Computed values

When Pd3As2 (Ibam) is calculated with DFT (r2SCAN), the formation energy from the elements is -0.35 eV atom⁻¹.

We ran DFT (r2SCAN) on GaAlAsP (R3m, no. 160) and found that its average phonon frequency of the Ga atoms is 171 cm⁻¹, its average phonon frequency of the Al atoms is 318 cm⁻¹, its average phonon frequency of the As atoms is 185 cm⁻¹ and its average phonon frequency of the P atoms is 304 cm⁻¹.